Task: estimate the r2SCAN+rVV10 result for NaTlSe [#62].
Answer: number of electrons in occupied 6s states per Tl atom 1.7, band center ε_6s − E_VBM of occupied Tl states -5.13 eV, number of electrons in occupied 6p states per Tl atom 1.3, number of electrons in occupied 4p states per Se atom 4.9 and band center ε_4p − E_VBM of occupied Se states -1.81 eV

Task: estimate the DFT-r2SCAN result for AuRh2Te4 [#12].
Answer: number of electrons in occupied 5d states per Au atom 9.7, normalized first moment of the occupied Au 5d projected density of states about EF -4.57 eV, number of electrons in occupied 4d states per Rh atom 8.4, normalized first moment of the occupied Rh 4d projected density of states about EF -2.68 eV, number of electrons in occupied 5s states per Te atom 1.8 and normalized first moment of the occupied Te 5s projected density of states about EF -11.83 eV

Q: What does r2SCAN+rVV10 give for C12H12FNO3 [P-1]?
A: The number of electrons in occupied 2p states per C atom is 2.7, the band center ε_2p − E_VBM of occupied C states is -5.33 eV, the number of electrons in occupied 1s states per H atom is 0.7, the band center ε_1s − E_VBM of occupied H states is -5.81 eV, the number of electrons in occupied 2p states per O atom is 4.5 and the band center ε_2p − E_VBM of occupied O states is -3.85 eV.

Q: What does r2SCAN+rVV10 give for Sn4S5 [I4/m]?
A: The number of electrons in occupied 5s states per Sn atom is 1.7, the normalized first moment of the occupied Sn 5s projected density of states about EF is -6.09 eV, the number of electrons in occupied 5p states per Sn atom is 1.8, the number of electrons in occupied 3p states per S atom is 4.6 and the normalized first moment of the occupied S 3p projected density of states about EF is -3.51 eV.

Q: What does r2SCAN+U+rVV10 give for CsZnVCl6 [#5]?
A: The number of electrons in occupied 5p states per Cs atom is 6.0, the band center ε_5p − E_VBM of occupied Cs states is -6.85 eV, the number of electrons in occupied 3d states per Zn atom is 10, the band center ε_3d − E_VBM of occupied Zn states is -5.51 eV, the number of electrons in occupied 3d states per V atom is 3.4 and the band center ε_3d − E_VBM of occupied V states is -1.75 eV.

Task: estimate the DFT-r2SCAN result for Co3Ni4 [#139].
Answer: number of electrons in occupied 3d states per Co atom 7.7, normalized first moment of the occupied Co 3d projected density of states about EF -3.01 eV, number of electrons in occupied 3d states per Ni atom 8.8 and normalized first moment of the occupied Ni 3d projected density of states about EF -2.36 eV

Task: estimate the r2SCAN+rVV10 result for Y3AlSe2 [#71].
Answer: number of electrons in occupied 4d states per Y atom 2.1, normalized first moment of the occupied Y 4d projected density of states about EF -2.79 eV, number of electrons in occupied 3p states per Al atom 2.4, normalized first moment of the occupied Al 3p projected density of states about EF -1.20 eV, number of electrons in occupied 4p states per Se atom 4.6 and normalized first moment of the occupied Se 4p projected density of states about EF -4.56 eV

Q: What does r2SCAN+rVV10 give for CsPbScCl6 [#149]?
A: The number of electrons in occupied 5p states per Cs atom is 6.0, the band center ε_5p − E_VBM of occupied Cs states is -6.27 eV, the number of electrons in occupied 6s states per Pb atom is 2.0, the band center ε_6s − E_VBM of occupied Pb states is -5.57 eV, the number of electrons in occupied 6p states per Pb atom is 1.2 and the number of electrons in occupied 3d states per Sc atom is 1.5.

Task: estimate the DFT-r2SCAN result for Ir4InSn6 [#121].
Answer: number of electrons in occupied 5d states per Ir atom 8.2, normalized first moment of the occupied Ir 5d projected density of states about EF -3.37 eV, number of electrons in occupied 5s states per In atom 1.3, normalized first moment of the occupied In 5s projected density of states about EF -5.14 eV, number of electrons in occupied 5p states per In atom 1.8 and normalized first moment of the occupied In 5p projected density of states about EF -4.35 eV

Task: estimate the DFT-r2SCAN result for Y6GeSe2S3 [#12].
Answer: number of electrons in occupied 4d states per Y atom 2.1, number of electrons in occupied 4s states per Ge atom 1.3, normalized first moment of the occupied Ge 4s projected density of states about EF -8.82 eV, number of electrons in occupied 4p states per Ge atom 3.2, normalized first moment of the occupied Ge 4p projected density of states about EF -2.22 eV and number of electrons in occupied 4p states per Se atom 4.6

Q: What does DFT-r2SCAN give for RaEuTa2O7 [#71]?
A: The number of electrons in occupied 5d states per Eu atom is 0.8, the normalized first moment of the occupied Eu 5d projected density of states about EF is -5.90 eV, the number of electrons in occupied 4f states per Eu atom is 6.8, the normalized first moment of the occupied Eu 4f projected density of states about EF is -0.24 eV, the number of electrons in occupied 5d states per Ta atom is 2.4 and the normalized first moment of the occupied Ta 5d projected density of states about EF is -6.71 eV.

Task: estimate the r2SCAN+rVV10 result for RbCeNiSe3 [#63].
Answer: number of electrons in occupied 4p states per Rb atom 6.0, band center ε_4p − E_VBM of occupied Rb states -10.96 eV, number of electrons in occupied 5d states per Ce atom 2.2, number of electrons in occupied 4f states per Ce atom 1.1, band center ε_4f − E_VBM of occupied Ce states -0.77 eV and number of electrons in occupied 3d states per Ni atom 8.6

Task: estimate the DFT-r2SCAN result for Ca2Pd6As3 [#189].
Answer: number of electrons in occupied 4d states per Pd atom 9.3, normalized first moment of the occupied Pd 4d projected density of states about EF -3.14 eV, number of electrons in occupied 4s states per As atom 1.6, normalized first moment of the occupied As 4s projected density of states about EF -11.87 eV, number of electrons in occupied 4p states per As atom 3.8 and normalized first moment of the occupied As 4p projected density of states about EF -4.05 eV

Task: estimate the r2SCAN+rVV10 result for HgNpSnBr6 [#149].
Answer: number of electrons in occupied 5d states per Hg atom 10, band center ε_5d − E_VBM of occupied Hg states -4.63 eV, number of electrons in occupied 6d states per Np atom 2.2, number of electrons in occupied 5f states per Np atom 3.9, band center ε_5f − E_VBM of occupied Np states -1.79 eV and number of electrons in occupied 5s states per Sn atom 2.0

Q: What does DFT-r2SCAN give for ordered CaPd2Sn0.5Ge1.5 [#115]?
A: The number of electrons in occupied 4d states per Pd atom is 9.3, the normalized first moment of the occupied Pd 4d projected density of states about EF is -3.60 eV, the number of electrons in occupied 5s states per Sn atom is 1.4, the normalized first moment of the occupied Sn 5s projected density of states about EF is -7.66 eV, the number of electrons in occupied 5p states per Sn atom is 2.8 and the normalized first moment of the occupied Sn 5p projected density of states about EF is -3.32 eV.

Q: What does r2SCAN+rVV10 give for Y6BiSb3Se2 [#12]?
A: The number of electrons in occupied 5s states per Sb atom is 1.5, the normalized first moment of the occupied Sb 5s projected density of states about EF is -9.85 eV, the number of electrons in occupied 5p states per Sb atom is 3.9, the normalized first moment of the occupied Sb 5p projected density of states about EF is -2.94 eV, the number of electrons in occupied 4p states per Se atom is 4.7 and the normalized first moment of the occupied Se 4p projected density of states about EF is -4.88 eV.

Q: What does DFT-r2SCAN give for Zn4Ta2O9 [#165]?
A: The number of electrons in occupied 3d states per Zn atom is 9.9, the band center ε_3d − E_VBM of occupied Zn states is -4.36 eV, the number of electrons in occupied 5d states per Ta atom is 2.4, the band center ε_5d − E_VBM of occupied Ta states is -3.98 eV, the number of electrons in occupied 2p states per O atom is 5.1 and the band center ε_2p − E_VBM of occupied O states is -2.79 eV.

Task: estimate the DFT-r2SCAN result for Cd2OTe [#122].
Answer: number of electrons in occupied 5p states per Te atom 5.1 and band center ε_5p − E_VBM of occupied Te states -1.74 eV

Task: estimate the DFT-r2SCAN result for BaLa2BeO5 [P21/c].
Answer: number of electrons in occupied 2p states per O atom 4.9 and band center ε_2p − E_VBM of occupied O states -1.55 eV

Task: estimate the r2SCAN+rVV10 result for Ba(OH)I [Pnma].
Answer: number of electrons in occupied 5p states per I atom 5.7 and band center ε_5p − E_VBM of occupied I states -0.89 eV

Task: estimate the DFT-r2SCAN result for ordered Ba0.5Ca0.5ZrO3 [#123].
Answer: number of electrons in occupied 5p states per Ba atom 5.9, band center ε_5p − E_VBM of occupied Ba states -10.86 eV, number of electrons in occupied 4d states per Zr atom 1.8, band center ε_4d − E_VBM of occupied Zr states -2.93 eV, number of electrons in occupied 2p states per O atom 5.1 and band center ε_2p − E_VBM of occupied O states -1.80 eV

Task: estimate the r2SCAN+U result for SrCo3(PO4)3 [#74].
Answer: number of electrons in occupied 3d states per Co atom 7.0, band center ε_3d − E_VBM of occupied Co states -3.39 eV, number of electrons in occupied 3p states per P atom 1.0, band center ε_3p − E_VBM of occupied P states -5.95 eV, number of electrons in occupied 2p states per O atom 5.1 and band center ε_2p − E_VBM of occupied O states -3.82 eV

Q: What does DFT-r2SCAN give for K2RhH2F8 [P21/c]?
A: The number of electrons in occupied 3p states per K atom is 6.0, the band center ε_3p − E_VBM of occupied K states is -10.87 eV, the number of electrons in occupied 4d states per Rh atom is 6.6, the band center ε_4d − E_VBM of occupied Rh states is -3.18 eV, the number of electrons in occupied 1s states per H atom is 0.3 and the band center ε_1s − E_VBM of occupied H states is -7.19 eV.

Q: What does DFT-r2SCAN give for post-perovskite magnesium metasilicate?
A: The number of electrons in occupied 3p states per Si atom is 0.9, the band center ε_3p − E_VBM of occupied Si states is -5.32 eV, the number of electrons in occupied 2p states per O atom is 5.2 and the band center ε_2p − E_VBM of occupied O states is -3.12 eV.

Q: What does DFT-r2SCAN give for samarium oxyfluoride [#62]?
A: The number of electrons in occupied 5d states per Sm atom is 1.2, the band center ε_5d − E_VBM of occupied Sm states is -2.36 eV, the number of electrons in occupied 2p states per O atom is 4.9, the band center ε_2p − E_VBM of occupied O states is -1.10 eV, the number of electrons in occupied 2p states per F atom is 5.6 and the band center ε_2p − E_VBM of occupied F states is -3.81 eV.

Q: What does r2SCAN+U give for Zn2Mn(AsO4)2 [P-1]?
A: The number of electrons in occupied 4p states per As atom is 1.2, the band center ε_4p − E_VBM of occupied As states is -6.03 eV, the number of electrons in occupied 2p states per O atom is 5.1 and the band center ε_2p − E_VBM of occupied O states is -3.83 eV.

Task: estimate the DFT-r2SCAN result for RbNiMnS3 [#11].
Answer: number of electrons in occupied 3p states per S atom 4.9 and normalized first moment of the occupied S 3p projected density of states about EF -3.30 eV

Task: estimate the DFT-r2SCAN result for Sr2LaPt4Ga3 [#115].
Answer: number of electrons in occupied 4s states per Ga atom 1.3, normalized first moment of the occupied Ga 4s projected density of states about EF -6.60 eV, number of electrons in occupied 4p states per Ga atom 2.3 and normalized first moment of the occupied Ga 4p projected density of states about EF -2.98 eV

Task: estimate the DFT-r2SCAN result for Hf2ZnSb [#11].
Answer: number of electrons in occupied 5d states per Hf atom 3.4, normalized first moment of the occupied Hf 5d projected density of states about EF -2.08 eV, number of electrons in occupied 3d states per Zn atom 9.9, normalized first moment of the occupied Zn 3d projected density of states about EF -7.72 eV, number of electrons in occupied 5s states per Sb atom 1.5 and normalized first moment of the occupied Sb 5s projected density of states about EF -10.78 eV

Q: What does r2SCAN+rVV10 give for HgSnSe [R3m]?
A: The number of electrons in occupied 5d states per Hg atom is 10, the band center ε_5d − E_VBM of occupied Hg states is -5.06 eV, the number of electrons in occupied 5s states per Sn atom is 1.8, the band center ε_5s − E_VBM of occupied Sn states is -5.60 eV, the number of electrons in occupied 5p states per Sn atom is 2.0 and the number of electrons in occupied 4p states per Se atom is 4.4.

Q: What does DFT-r2SCAN give for Pd(PO4)(OH) [P-1]?
A: The number of electrons in occupied 4d states per Pd atom is 7.9, the band center ε_4d − E_VBM of occupied Pd states is -3.88 eV, the number of electrons in occupied 1s states per H atom is 0.3, the band center ε_1s − E_VBM of occupied H states is -6.59 eV, the number of electrons in occupied 3p states per P atom is 1.0 and the band center ε_3p − E_VBM of occupied P states is -5.43 eV.

Q: What does r2SCAN+rVV10 give for C11H8HgI3N3O [#12]?
A: The number of electrons in occupied 5d states per Hg atom is 9.9, the band center ε_5d − E_VBM of occupied Hg states is -6.49 eV, the number of electrons in occupied 2p states per C atom is 2.6, the band center ε_2p − E_VBM of occupied C states is -5.17 eV, the number of electrons in occupied 2p states per O atom is 4.6 and the band center ε_2p − E_VBM of occupied O states is -3.16 eV.